Calculated properties

Crystal  Symmetry  Method  Remark  Result
NiOsO4  P2/c, no. 13  r²SCAN  -  volume of the conventional unit cell (12 atoms) 122.3 Å³; volume per atom 10.19 Å³
Sr2Al2O5  Ima2  SevenNet-0 (machine-learned potential)  -  unit-cell volume 461.4 Å³; number of atoms in the cell 36; volume per atom 12.82 Å³
PbO2  Fm-3m  DFT-LDA  -  volume of the conventional unit cell (Z = 4) 146.6 Å³
CaMgAu2  P4/mmm, no. 123  GGA-PBEsol  doubtful: it relaxed to a cell whose proportions differ from the given one's by over 8%  cell volume V 80.25 Å³; number of formula units Z 1
Cu3NbSe3S  R3m  revPBE  -  unit-cell volume (hexagonal axes, 24 atoms) 574.2 Å³
LiNpSeS  R3m, no. 160  r²SCAN  -  cell volume V (hexagonal axes, 12 atoms) 278.9 Å³
YHfIr2Al  I-4m2, no. 119  HSE  -  unit cell volume 196.5 Å³; number of atoms in the cell 10; volume per atom 19.65 Å³
Sn5Te7  P-3m1, no. 164  rev-vdW-DF2  -  volume of the conventional unit cell 383.2 Å³; number of formula units Z 1
CaCd2P2  P-3m1, no. 164  HSEsol  -  unit cell volume (5 atoms) 108.8 Å³
ThGeSe  I4/mmm, no. 139  HISS  -  cell volume V (Z = 4) 287.2 Å³
Mo2InC  P6_3/mmc, no. 194  r²SCAN  -  volume of the unit cell (8 atoms) 117.4 Å³; volume per atom 14.68 Å³
Rb4Co2S5  P-1, no. 2  r2SCAN+rVV10  -  volume of the conventional unit cell (Z = 2) 604.1 Å³
Ga2S3  Cm, no. 8  r²SCAN  -  volume of the unit cell (Z = 4) 483.8 Å³
Y2Be2O5  P-1  PBE0  -  unit-cell volume 224.3 Å³; number of formula units Z 2
Ge2SbAsTe5  P3m1, no. 156  r2SCAN+D4  -  unit-cell volume 258.2 Å³; number of atoms in the cell 9
Mg5ZnO6  Cmmm, no. 65  DFT-LDA  -  unit cell volume (Z = 2) 223.1 Å³
CdHgZn2Te2Se2  P2, no. 3  PBE0  -  unit cell volume (8 atoms) 231.2 Å³
BaCa5Sr3Mg3  Cmm2  PET-MAD-S 1.6 (machine-learned potential)  -  unit cell volume 1017 Å³; number of formula units Z 2; volume per atom 42.36 Å³
YTaN2O  Ima2, no. 46  MACE-MPA-0+D3(BJ) (machine-learned potential)  -  cell volume 249.9 Å³; number of atoms in the cell 20
Cs2ThI4Cl2  I4/mmm, no. 139  r2SCAN+rVV10  -  unit cell volume 773.6 Å³; number of formula units Z 2
TaV2SiC4  P3m1, no. 156  PET-OMat-S (machine-learned potential)  -  unit cell volume (Z = 1) 95.66 Å³
GaAl2PAs2  P3m1  SevenNet-l3i5 (machine-learned potential)  -  conventional cell volume 135.3 Å³; number of formula units Z 1
Sr2ZrTiO6  Amm2  CHGNet 0.3.0 (machine-learned potential)  -  unit cell volume 276.8 Å³; number of formula units Z 2; volume per atom 13.84 Å³
BeSnF4  Pnma, no. 62  r2SCAN+rVV10  -  unit cell volume (Z = 4) 327.1 Å³
W4Ni2Rh3Ir7  Pm, no. 6  r²SCAN  -  conventional cell volume (Z = 1) 223.7 Å³; volume per atom 13.98 Å³
rock-salt MgTe  -  GGA-PBEsol  -  unit cell volume 206.0 Å³; number of formula units Z 4
MgMnBi2S4Cl2  C2/m, no. 12  PET-OMat-S (machine-learned potential)  not the ground state  unit-cell volume (Z = 2) 467.0 Å³; volume per atom 23.35 Å³
fcc Ar  Fm-3m, no. 225  r2SCAN+D4+SOC  -  unit cell volume (4 atoms) 150.3 Å³
CsRbCaFI3  Imm2  GGA-PBEsol  -  volume of the conventional unit cell 537.4 Å³; number of atoms in the cell 14
TaMoIr2  I-4m2, no. 119  rev-vdW-DF2  -  unit cell volume 123.5 Å³; number of formula units Z 2
Zn4In3HgAl4  I4mm, no. 107  PET-OMAD-S (machine-learned potential)  -  cell volume V 451.3 Å³; number of atoms in the cell 24; volume per atom 18.81 Å³
Sn2GeAs4  I-4, no. 82  r2SCAN+rVV10  -  unit cell volume (Z = 2) 363.0 Å³